{"formula": "K7Gd4Cu4Mo8O40", "sg": "P1", "xc": "r2SCAN meta-GGA", "remark": "the magnetic order is undecided", "net magnetization [T]": 0.34, "magnitude of the spin polarization at the Fermi level [%]": 99}